First-principles data

We ran DFT-r2SCAN on GeSi₂ (Imma) and found that its cell volume V is 251.0 Å³, its number of atoms in the cell is 12 and its volume per atom is 20.91 Å³.
When Ca4(CN2)N2 (Pnma) is calculated with DFT-HSE06, the cell volume V is 566.3 Å³, the number of formula units Z is 4 and the volume per atom is 15.73 Å³.